According to GGA-PBEsol, Mg₄GeSe₃S₂ [Cm, No. 8] has a S–neighbour distance averaged over the 6 closest atoms of 2.656 Å and a Se–neighbour distance averaged over the 6 closest atoms of 2.719 Å.
At the r2SCAN with the coupling to phonons level, mu-phase Ta₇Ni₆ shows a r2SCAN Sommerfeld coefficient of 41.83 mJ/(mol K²).
At the r2SCAN+rVV10 level, TlNdP₂S₇ [P2₁/c, No. 14] shows a shear modulus G of 14.1 GPa, an elastic modulus of 36.4 GPa, a Poisson's ratio of 0.30, a mass per unit volume of 3.96 g cm⁻³, a modulus of hydrostatic compression of 29.1 GPa and a universal anisotropy of 0.55.
According to r2SCAN+rVV10, LaAlTe₂ [Pm, No. 6] (at a temperature of 600 K) has a grain-interior phonon thermal conductivity parallel to a at 100 nm grain size of 2.0 W/(m·K), an intragrain lattice thermal conductivity along b for a grain size of 100 nm of 2.0 W/(m·K) and a κL along c in a single 100 nm grain of 1.7 W/(m·K).
At the GGA-PBEsol level, HgP2 [Pna21] (-0.75% uniaxial strain along [001]) shows an average volume per atom of 22.5 Å³/atom.
According to r2SCAN+D3(BJ), TaWMo₂S₈ [P3m1, No. 156] ((0001) plane strained biaxially by +1.5%, remaining dimensions unchanged) has a lowest ω_opt(Γ) (< 0 if imaginary) of 17.14 cm-1.
According to r2SCAN+rVV10, C₉H₇ClN₂O₂ [P1̄, No. 2] has a formation energy relative to the convex hull of 522 meV/atom, a cohesive energy Ec of 4.85 eV atom⁻¹ and a mass per unit volume of 1.58 g cm⁻³.
According to HSE06, K₂CoF₆ [Fm3̄m, No. 225] has a calculated minimum direct energy gap of 3.86 eV.
At the r²SCAN level, Nb₂RuPt₆ [C2/m, No. 12] shows an ε2 at 3 eV excluding the intraband (Drude) term of 26 and an ε2 at 5 eV excluding the intraband (Drude) term of 9.1.
At the r²SCAN level, NbIn₂ [P4/mmm, No. 123] shows a reflection dip wavelength λ_dip of 720 nm and a reflectance R(λ_dip) of 45 %.
According to LDA, TiMnCo₆ [P4/mmm, No. 123] (under biaxial strain of +0.5% in the (001) plane) has a net spin moment of 0.03 Bohr magnetons per atom.
At the HSE06+D3 level, boron triiodide (BI₃) [P6₃/m, No. 176] (at a pressure of 8 GPa) shows a length of lattice vector a of 6.331 Å, a c-axis lattice parameter of 6.229 Å, a mass per unit volume of 6.013 g cm⁻³ and an average nearest-neighbour interatomic distance of 2.080 Å.